Computed values

r2SCAN+rVV10 gives Pu2PaRb2Se6 in C2/m a volume of 34.2 Å³ per atom.
r2SCAN predicts that Zn2MgCa2 in C2/c has a permittivity at 633 nm (ε1) of -15 and a permittivity at 633 nm (ε2) of 7.5.
r2SCAN+SOC predicts that an Al_Ga (q = 0) center (site 4 of 4) in Al2Ga2N3As in Cm (32-site supercell, all Δμ = 0 relative to the elemental phases) (remark: doubtful: it includes the strain energy of another functional's geometry) has a formation energy of -1.18 eV.
r2SCAN gives the AlBaGe(0001) surface in P-6m2 (top layer a half layer of Ba, then AlGe) an outer atoms move out from slab middle (Ba) of -0.20 Å.